Calculated properties

With r2SCAN+rVV10, we obtain for C12H10Cu3N36O2 (P-1) a calculated direct-gap volume deformation potential aV of -0.59 eV, a slope of ln(magnetic moment) vs. ln(volume) of -0.05 and a bulk modulus under hydrostatic loading of 33.4 GPa.

Calculations on Cs2Zn3S4 (Ibam) with r2SCAN+rVV10 yield a calculated direct-gap volume deformation potential aV of -3.81 eV and a bulk modulus under hydrostatic loading of 35.5 GPa.

With DFT-r2SCAN, we obtain for half-Heusler MgAgSb a calculated direct-gap volume deformation potential aV of -3.01 eV and a bulk modulus under hydrostatic loading of 54.5 GPa.

With DFT-r2SCAN, we obtain for abhurite (Sn21O6(OH)14Cl16) a calculated direct-gap volume deformation potential aV of 0.20 eV and a bulk modulus under hydrostatic loading of 20.7 GPa.

With r2SCAN+U, we obtain for SrCo4O8 (C2/m) a calculated direct-gap volume deformation potential aV of 0.91 eV, a slope of ln(magnetic moment) vs. ln(volume) of 1.44 and a bulk modulus under hydrostatic loading of 93.6 GPa.

With DFT-r2SCAN, we obtain for PbPtO2 (Imma) a calculated direct-gap volume deformation potential aV of 9.36 eV and a bulk modulus under hydrostatic loading of 97.4 GPa.